Computed values

LaPdCu (No. 12)
functional: DFT (r2SCAN)
plasma frequency: 3.53 eV
rms Fermi velocity: 4.05 ×10⁵ m/s
resistivity times mean free path: 17.8 ×10⁻¹⁶ Ω m²
lowest plasma frequency: 3.23 eV
highest plasma frequency: 3.91 eV
resistivity times mean free path along best axis: 14.6 ×10⁻¹⁶ Ω m²

Li2Ag4InGa (No. 123)
functional: DFT (r2SCAN)
plasma frequency: 7.72 eV
rms Fermi velocity: 12.1 ×10⁵ m/s
resistivity times mean free path: 10.3 ×10⁻¹⁶ Ω m²
lowest plasma frequency: 7.40 eV
highest plasma frequency: 7.88 eV
resistivity times mean free path along best axis: 9.80 ×10⁻¹⁶ Ω m²

Ti4SbAs2P (No. 164)
functional: DFT (r2SCAN)
plasma frequency: 2.32 eV
rms Fermi velocity: 2.49 ×10⁵ m/s
resistivity times mean free path: 25.2 ×10⁻¹⁶ Ω m²
lowest plasma frequency: 1.19 eV
highest plasma frequency: 2.71 eV
resistivity times mean free path along best axis: 19.1 ×10⁻¹⁶ Ω m²

Sc4Pd3Ge (R-3m)
functional: DFT (r2SCAN)
plasma frequency: 4.75 eV
rms Fermi velocity: 4.96 ×10⁵ m/s
resistivity times mean free path: 11.3 ×10⁻¹⁶ Ω m²
lowest plasma frequency: 4.31 eV
highest plasma frequency: 4.95 eV
resistivity times mean free path along best axis: 10.4 ×10⁻¹⁶ Ω m²

RbAlSi (P4/nmm)
functional: DFT (r2SCAN)
plasma frequency: 2.05 eV
rms Fermi velocity: 5.31 ×10⁵ m/s
resistivity times mean free path: 68.6 ×10⁻¹⁶ Ω m²
lowest plasma frequency: 0.14 eV
highest plasma frequency: 2.51 eV
resistivity times mean free path along best axis: 45.8 ×10⁻¹⁶ Ω m²

Mg3Rh4Sb (No. 166)
functional: DFT (r2SCAN)
plasma frequency: 4.01 eV
rms Fermi velocity: 6.29 ×10⁵ m/s
resistivity times mean free path: 22.1 ×10⁻¹⁶ Ω m²
lowest plasma frequency: 3.99 eV
highest plasma frequency: 4.02 eV
resistivity times mean free path along best axis: 22.0 ×10⁻¹⁶ Ω m²

SmCo12B6 (No. 166)
functional: DFT (r2SCAN)
plasma frequency: 2.75 eV
rms Fermi velocity: 2.23 ×10⁵ m/s
resistivity times mean free path: 17.3 ×10⁻¹⁶ Ω m²
lowest plasma frequency: 2.44 eV
highest plasma frequency: 2.89 eV
resistivity times mean free path along best axis: 17.1 ×10⁻¹⁶ Ω m²

Ti3NiIr2ZnAl2 (No. 38)
functional: DFT (r2SCAN)
plasma frequency: 1.77 eV
rms Fermi velocity: 1.87 ×10⁵ m/s
resistivity times mean free path: 32.6 ×10⁻¹⁶ Ω m²
lowest plasma frequency: 1.50 eV
highest plasma frequency: 2.19 eV
resistivity times mean free path along best axis: 21.1 ×10⁻¹⁶ Ω m²

LaPtAs (No. 194)
functional: DFT (r2SCAN)
plasma frequency: 1.55 eV
rms Fermi velocity: 3.22 ×10⁵ m/s
resistivity times mean free path: 75.1 ×10⁻¹⁶ Ω m²
lowest plasma frequency: 1.22 eV
highest plasma frequency: 1.70 eV
resistivity times mean free path along best axis: 69.1 ×10⁻¹⁶ Ω m²

Ni5In3Sn2 (No. 63)
functional: DFT (r2SCAN)
plasma frequency: 4.33 eV
rms Fermi velocity: 5.39 ×10⁵ m/s
resistivity times mean free path: 14.9 ×10⁻¹⁶ Ω m²
lowest plasma frequency: 3.40 eV
highest plasma frequency: 5.62 eV
resistivity times mean free path along best axis: 9.78 ×10⁻¹⁶ Ω m²

LaNi3PdB (No. 191)
functional: DFT (r2SCAN)
plasma frequency: 3.55 eV
rms Fermi velocity: 3.98 ×10⁵ m/s
resistivity times mean free path: 16.9 ×10⁻¹⁶ Ω m²
lowest plasma frequency: 2.46 eV
highest plasma frequency: 5.07 eV
resistivity times mean free path along best axis: 9.21 ×10⁻¹⁶ Ω m²

TlAc3O3 (No. 12)
functional: r2SCAN+rVV10
plasma frequency: 1.89 eV
rms Fermi velocity: 3.64 ×10⁵ m/s
resistivity times mean free path: 67.6 ×10⁻¹⁶ Ω m²
lowest plasma frequency: 0.51 eV
highest plasma frequency: 3.18 eV
resistivity times mean free path along best axis: 25.7 ×10⁻¹⁶ Ω m²

Gd3PdAl3Ge2 (No. 189)
functional: DFT (r2SCAN)
plasma frequency: 2.12 eV
rms Fermi velocity: 3.25 ×10⁵ m/s
resistivity times mean free path: 37.8 ×10⁻¹⁶ Ω m²
lowest plasma frequency: 2.10 eV
highest plasma frequency: 2.17 eV
resistivity times mean free path along best axis: 37.4 ×10⁻¹⁶ Ω m²

Cs6SCl2 (Pnnm)
functional: r2SCAN+rVV10
plasma frequency: 0.70 eV
rms Fermi velocity: 2.91 ×10⁵ m/s
resistivity times mean free path: 323 ×10⁻¹⁶ Ω m²
lowest plasma frequency: 0.29 eV
highest plasma frequency: 0.92 eV
resistivity times mean free path along best axis: 202 ×10⁻¹⁶ Ω m²

half-Heusler NbCoSb
functional: DFT (r2SCAN)
plasma frequency: 3.02 eV
rms Fermi velocity: 2.21 ×10⁵ m/s
resistivity times mean free path: 14.2 ×10⁻¹⁶ Ω m²
spin polarisation of current: 96 %

NbRuGe (No. 189)
functional: DFT (r2SCAN)
plasma frequency: 2.79 eV
rms Fermi velocity: 2.44 ×10⁵ m/s
resistivity times mean free path: 16.6 ×10⁻¹⁶ Ω m²
lowest plasma frequency: 1.98 eV
highest plasma frequency: 3.95 eV
resistivity times mean free path along best axis: 8.76 ×10⁻¹⁶ Ω m²

Y2Fe2B2C (No. 12)
functional: DFT (r2SCAN)
plasma frequency: 2.59 eV
rms Fermi velocity: 3.29 ×10⁵ m/s
resistivity times mean free path: 25.2 ×10⁻¹⁶ Ω m²
lowest plasma frequency: 1.23 eV
highest plasma frequency: 3.92 eV
resistivity times mean free path along best axis: 11.7 ×10⁻¹⁶ Ω m²

Ti3TaC2 (No. 166)
functional: DFT (r2SCAN)
plasma frequency: 3.75 eV
rms Fermi velocity: 3.08 ×10⁵ m/s
resistivity times mean free path: 12.0 ×10⁻¹⁶ Ω m²
lowest plasma frequency: 3.66 eV
highest plasma frequency: 3.94 eV
resistivity times mean free path along best axis: 10.3 ×10⁻¹⁶ Ω m²

Ca3Cu9Ga2 (Immm)
functional: DFT (r2SCAN)
plasma frequency: 4.76 eV
rms Fermi velocity: 6.10 ×10⁵ m/s
resistivity times mean free path: 14.2 ×10⁻¹⁶ Ω m²
lowest plasma frequency: 2.70 eV
highest plasma frequency: 5.55 eV
resistivity times mean free path along best axis: 10.6 ×10⁻¹⁶ Ω m²

Mn3GaN (Pm-3m)
functional: DFT (r2SCAN)
plasma frequency: 4.47 eV
rms Fermi velocity: 4.29 ×10⁵ m/s
resistivity times mean free path: 11.4 ×10⁻¹⁶ Ω m²
spin polarisation of current: 16 %

GdB2C2 (No. 127)
functional: DFT (r2SCAN)
plasma frequency: 4.53 eV
rms Fermi velocity: 6.97 ×10⁵ m/s
resistivity times mean free path: 17.6 ×10⁻¹⁶ Ω m²
lowest plasma frequency: 4.33 eV
highest plasma frequency: 4.91 eV
resistivity times mean free path along best axis: 13.7 ×10⁻¹⁶ Ω m²

Mn3Pd12Ga (No. 123)
functional: DFT (r2SCAN)
plasma frequency: 4.75 eV
rms Fermi velocity: 3.80 ×10⁵ m/s
resistivity times mean free path: 9.99 ×10⁻¹⁶ Ω m²
lowest plasma frequency: 4.49 eV
highest plasma frequency: 4.88 eV
resistivity times mean free path along best axis: 9.43 ×10⁻¹⁶ Ω m²

LaMgIr2Ga2 (P-3m1)
functional: DFT (r2SCAN)
plasma frequency: 4.74 eV
rms Fermi velocity: 7.10 ×10⁵ m/s
resistivity times mean free path: 16.3 ×10⁻¹⁶ Ω m²
lowest plasma frequency: 2.77 eV
highest plasma frequency: 5.47 eV
resistivity times mean free path along best axis: 12.4 ×10⁻¹⁶ Ω m²

K2UPuS4 (No. 10)
functional: r2SCAN+rVV10
plasma frequency: 0.72 eV
rms Fermi velocity: 1.21 ×10⁵ m/s
lowest plasma frequency: 0.09 eV
highest plasma frequency: 1.11 eV

Ni2TiGa (No. 194)
functional: DFT (r2SCAN)
plasma frequency: 4.11 eV
rms Fermi velocity: 3.58 ×10⁵ m/s
resistivity times mean free path: 11.1 ×10⁻¹⁶ Ω m²
lowest plasma frequency: 3.25 eV
highest plasma frequency: 4.48 eV
resistivity times mean free path along best axis: 9.72 ×10⁻¹⁶ Ω m²

BaMgGaAl2 (No. 44)
functional: DFT (r2SCAN)
plasma frequency: 3.92 eV
rms Fermi velocity: 6.21 ×10⁵ m/s
resistivity times mean free path: 21.7 ×10⁻¹⁶ Ω m²
lowest plasma frequency: 2.88 eV
highest plasma frequency: 4.50 eV
resistivity times mean free path along best axis: 17.4 ×10⁻¹⁶ Ω m²

TiNb2P (Cmcm)
functional: DFT (r2SCAN)
plasma frequency: 3.57 eV
rms Fermi velocity: 3.98 ×10⁵ m/s
resistivity times mean free path: 16.5 ×10⁻¹⁶ Ω m²
lowest plasma frequency: 3.50 eV
highest plasma frequency: 3.71 eV
resistivity times mean free path along best axis: 15.9 ×10⁻¹⁶ Ω m²

CoNiPd6 (No. 123)
functional: DFT (r2SCAN)
plasma frequency: 5.89 eV
rms Fermi velocity: 4.09 ×10⁵ m/s
resistivity times mean free path: 7.93 ×10⁻¹⁶ Ω m²
lowest plasma frequency: 5.84 eV
highest plasma frequency: 5.92 eV
resistivity times mean free path along best axis: 7.86 ×10⁻¹⁶ Ω m²

Ti6Zn5Sn (No. 65)
functional: DFT (r2SCAN)
plasma frequency: 3.72 eV
rms Fermi velocity: 4.84 ×10⁵ m/s
resistivity times mean free path: 18.2 ×10⁻¹⁶ Ω m²
lowest plasma frequency: 1.48 eV
highest plasma frequency: 4.68 eV
resistivity times mean free path along best axis: 11.4 ×10⁻¹⁶ Ω m²

LaGa2Al3 (No. 12)
functional: DFT (r2SCAN)
plasma frequency: 4.59 eV
rms Fermi velocity: 6.71 ×10⁵ m/s
resistivity times mean free path: 16.9 ×10⁻¹⁶ Ω m²
lowest plasma frequency: 2.59 eV
highest plasma frequency: 5.33 eV
resistivity times mean free path along best axis: 12.8 ×10⁻¹⁶ Ω m²

Y2AgIn8 (No. 123)
functional: DFT (r2SCAN)
plasma frequency: 4.76 eV
rms Fermi velocity: 7.62 ×10⁵ m/s
resistivity times mean free path: 17.7 ×10⁻¹⁶ Ω m²
lowest plasma frequency: 3.88 eV
highest plasma frequency: 5.14 eV
resistivity times mean free path along best axis: 15.8 ×10⁻¹⁶ Ω m²

RhPdCuZn (No. 216)
functional: DFT (r2SCAN)
plasma frequency: 5.15 eV
rms Fermi velocity: 4.01 ×10⁵ m/s
resistivity times mean free path: 8.18 ×10⁻¹⁶ Ω m²